DFT results

At the r2SCAN level, calcite-type aluminum orthoborate (R$\bar{3}$c, rhombohedral) shows a STH binding energy of 0.62 eV and a self-trapped hole level depth of 1.91 eV.

At the r2SCAN level, Ba$_5$V$_3$O$_{12}$F apatite shows a STH binding energy of 0.60 eV and a self-trapped hole level depth of 1.46 eV.